Ca2Fe3O3S2 (P4/mmm) by r2SCAN => net moment 3.32 μB per formula unit
Cr2MoAu12 (I4/m) by MVS (remark: another spin order may be lower) => net moment 10.33 μB per formula unit
yttrium iridium oxide (Y3IrO6) (R-3, no. 148) by r2SCAN => net moment 0.00 μB per formula unit
Li3BP2O8 (P-1, no. 2) by r2SCAN => net moment 0.00 μB per formula unit
bismuth chromium chloride (BiCrCl6) (C2, no. 5) by r²SCAN+rVV10 (remark: other calculations of this phase find no net moment) => net moment 3.00 μB per formula unit
InAl2F9 (P321) by r2SCAN => net moment 0.00 μB per formula unit
K5V4Mo7O31 (Amm2) by r2SCAN (remark: the magnetic order is undecided) => net moment 0.00 μB per formula unit
barium palladium oxide (Ba9Pd6O2) (P-62m, no. 189) by r2SCAN => net moment 0.00 μB per formula unit
indium molybdenum oxide (InMo6O6) (P-31m, no. 162) by r2SCAN => net moment 0.00 μB per formula unit
ZrCoSn (P-62m) by r2SCAN => net moment 0.00 μB per formula unit
copper nickel oxide (Cu23NiO24) (P-1, no. 2) by r²SCAN+U => net moment 1.00 μB per formula unit
nickel molybdenum oxide (Ni5MoO8) (C2/m, no. 12) by r2SCAN (remark: another spin order may be lower) => net moment 2.00 μB per formula unit
lithium beryllium silicate (Pmn21, no. 31) by r2SCAN => net moment 0.00 μB per formula unit
copper cadmium nickel oxide (Cu16Cd7NiO32) (I-4, no. 82) by r²SCAN+U (remark: the magnetic order is undecided) => net moment 2.00 μB per formula unit
Au2InGa3 intermetallic (Pn-3m, no. 224) by r2SCAN => net moment 0.00 μB per formula unit
RbAl2F7 (P4/mmm) by HSE06 => net moment 0.00 μB per formula unit
palladium dioxide (Pbcn, no. 60) by r²SCAN+U => net moment 0.00 μB per formula unit
AlFeBP3O12 (P-6, no. 174) by r²SCAN+U => net moment 0.00 μB per formula unit
K3GdBr3Cl3 (R3) by r²SCAN+rVV10 => net moment 7.0 μB per formula unit
AgLuTe2 (P3m1) by r2SCAN => net moment 0.00 μB per formula unit
Ni2Pt intermetallic (P2/m, no. 10) by r2SCAN => net moment 2.08 μB per formula unit
dysprosium palladium phosphide (DyPd4P3) (P4/mmm, no. 123) by r2SCAN (remark: 4f moments left out) => net moment 0.00 μB per formula unit
hafnium vanadium oxide (HfV2O5) (C2/c, no. 15) by r²SCAN+U (remark: the magnetic order is undecided) => net moment 4.0 μB per formula unit
manganese vanadium sulfide (Mn2VS3) (Cm, no. 8) by r²SCAN+rVV10 => net moment 0.00 μB per formula unit